{"compound": "CaCoSn3", "space_group": "I4mm, tetragonal", "method": "r²SCAN", "plasma frequency ω_p [eV]": 3.51, "Fermi velocity v_F (rms) [×10⁵ m/s]": 5.03, "ρ_0 × λ [×10⁻¹⁶ Ω m²]": 21.0, "minimum plasma energy ħω_p [eV]": 3.24, "plasma frequency along the direction where it is highest [eV]": 3.99, "ρλ product along the best axis [×10⁻¹⁶ Ω m²]": 17.7}